Compound, Symmetry, Method, Remark, Phonon thermal conductivity along the c-axis at room temperature [W m-1 K-1]
CdHgZn2Se4, P3m1, r2SCAN, doubtful, 0.893
BaMg2P2, I4/mmm, PBEsol, doubtful: two programs disagree under PBEsol, 1.908